First-principles data

CoTe3 [P-31m] was studied in r2SCAN+rVV10, where its rigidity modulus equals 28 GPa and its E-modulus equals 72 GPa. tetragonal Sr2NbVO6 [#87] was studied in r2SCAN+U, where its rigidity modulus equals 92.3 GPa, its E-modulus equals 234 GPa, its Poisson's ratio (μ) equals 0.27, its calculated density equals 5.54 g/cm3, its bulk modulus (K) equals 170 GPa and its Ranganathan–Ostoja-Starzewski anisotropy index equals 0.22. Within r2SCAN+rVV10, orthorhombic RbCuNpSe3 [#63] is found to have an abs(m_spin) on Np (SOC) of 2.90 μ_B. monoclinic ZnAu2F8 [#14] (at 300 K) was studied in r2SCAN meta-GGA, where its lattice contribution to the thermal conductivity parallel to a equals 1.8 W/(m·K), its b-axis lattice thermal conductivity equals 0.70 W/(m·K) and its lattice thermal conductivity along the c axis equals 1.4 W/(m·K). InAs3 [R-3m] was studied in r2SCAN meta-GGA, where its rigidity modulus equals 20.9 GPa, its E-modulus equals 54.9 GPa, its Poisson's ratio (μ) equals 0.31, its calculated density equals 6.00 g/cm3, its bulk modulus (K) equals 46.3 GPa and its Ranganathan–Ostoja-Starzewski anisotropy index equals 1.2. monoclinic CaLaAgTe3 [#11] was studied in r2SCAN+rVV10, where its root-mean-square displacement of lanthanum atoms along a at 298 K equals 0.102 Å, its b-axis RMS displacement of La at 298 K equals 0.086 Å, its u_rms,∥c(La, 298 K) equals 0.109 Å, its root-mean-square displacement of tellurium atoms along a at 298 K equals 0.110 Å, its b-axis RMS displacement of Te at 298 K equals 0.100 Å and its u_rms,∥c(Te, 298 K) equals 0.105 Å. Within r2SCAN+U, UTi2O6 [C2/m] is found to have a spin splitting between the valence band edges of 2.37 eV and an E_CBM(opposite spin) − E_CBM of 0.04 eV. rhombohedral Pb3CdTe4 [#166] was studied in DFT (PBEsol), where its ΔH_f equals -0.34 eV atom⁻¹. Within r2SCAN+SOC, electrons as charge carriers in tetragonal ordered Mg0.2Hg0.8Se [#119] (remark: The undoped crystal's own electrons and holes change the coefficient by 10 μV/K or more up to 10¹⁸ per cm³ at 300 K, up to 10¹⁸ at 600 K and up to 10¹⁹ at 900 K, and the second set's often at heavier doping and lower temperature too. Those values hang on the gap, and on giving electrons and holes the same relaxation time. r2SCAN can close a real gap. HSE06 gives these bands a gap of 0.32 eV) is found to have a Seebeck coefficient S at room temperature and doping concentration 1e+18 cm⁻³ of -80 uV/K and a Seebeck coefficient S at room temperature and doping concentration 1e+19 cm⁻³ of -44 uV/K. The (100) surface of K2CaZr(C2O4)4·8H2O [I-4] (ending in O over O (out of 3 O), C, half a plane of H, C, 2 O (out of 3 O), O, 2 H, 2 O and O, from the bulk band edges) was studied in HSE06 hybrid DFT, where its surface electron affinity equals 3.39 eV. a rhombohedral NaLi3BaB6O12(10-11) slab [#148] (O termination above Li, B, O, O and 2 O) was studied in r2SCAN meta-GGA, where its energy of occupied surface states above the valence band maximum equals 1.14 eV, its energy of the lowest unoccupied surface state below the CBM equals 0.86 eV and its isotropic surface stress f (tensile positive) equals 0.5 N/m. a monoclinic Ba2P7Cl(100) slab [#11] (Cl termination above Ba and 2 P) was studied in r2SCAN+rVV10, where its γ_surf equals 0.48 J/m^2. cubic V6AuGa [#200] was studied in r2SCAN meta-GGA, where its magnitude of e²qQ/h at the Ga site equals 3.68 MHz and its highest Ga NQR frequency equals 1.84 MHz. Within r2SCAN meta-GGA, Ca3AuZn8 [R3m] is found to have an orbital-resolved DOS at E_F for Ca 3d (eV⁻¹ per Ca atom) of 0.52, an orbital-resolved DOS at E_F for Au 5d (eV⁻¹ per Au atom) of 0.059 and an orbital-resolved DOS at E_F for Zn 3d (eV⁻¹ per Zn atom) of 0.008. tetragonal Ir2Ni4Sn2C [#123] was studied in DFT-LDA, where its ΔH_f equals -0.03 eV atom⁻¹. Within r2SCAN meta-GGA, monoclinic Ba2(O2)F2 [#12] is found to have an avg. Bader vol. (Ba) of 23.5 Å3, an avg. Bader vol. (O) of 13.9 Å3 and an avg. Bader vol. (F) of 15.9 Å3.